{"formula": "Hf2KLaO6", "sg": "C2/m", "xc": "MACE-MPA-0 (machine-learned potential)", "unit cell volume [Å³]": 382.2, "number of formula units Z": 2}
{"formula": "InNbRu2", "sg": "Fm-3m", "xc": "r2SCAN meta-GGA", "unit cell volume (Z = 4) [Å³]": 255.2}
{"formula": "beta-cristobalite-type GeO2", "sg": "I-42d", "xc": "SevenNet-0 (machine-learned potential)", "unit cell volume [Å³]": 200.6, "number of formula units Z": 4, "volume per atom [Å³]": 16.71}
{"formula": "YAlF6", "sg": "Fm-3m", "xc": "DFT (PBEsol)", "unit cell volume (32 atoms) [Å³]": 501.8}
{"formula": "NaNbS2", "sg": "P6_3/mmc", "xc": "r2SCAN meta-GGA", "unit cell volume [Å³]": 143.0, "number of atoms in the cell": 8}
{"formula": "BeCuHgInTe4", "sg": "I-4", "xc": "HSE06 hybrid DFT", "unit cell volume (Z = 2) [Å³]": 467.0, "volume per atom [Å³]": 29.19}
{"formula": "Cs2Mo3O12Th", "sg": "R3", "xc": "r2SCAN meta-GGA", "unit cell volume (hexagonal axes) [Å³]": 1017, "number of atoms in the cell": 54}
{"formula": "Ho2CTe", "sg": "R-3m", "xc": "r2SCAN+rVV10", "unit cell volume (hexagonal axes, 12 atoms) [Å³]": 258.7}
{"formula": "Ba2Li3NbP4", "sg": "P-3m1", "xc": "HSE06 hybrid DFT", "unit cell volume [Å³]": 484.4, "number of atoms in the cell": 20}
{"formula": "Ba2BeP2", "sg": "Ibam", "xc": "DFT (PBE)", "unit cell volume [Å³]": 537.8, "number of formula units Z": 4}
{"formula": "InLa2Ni2", "sg": "P4/mbm", "xc": "r2SCAN meta-GGA", "unit cell volume (Z = 2) [Å³]": 225.0}
{"formula": "Tl2Pb7S10", "sg": "R3m", "xc": "r2SCAN meta-GGA", "unit cell volume (hexagonal axes) [Å³]": 1565, "number of atoms in the cell": 57}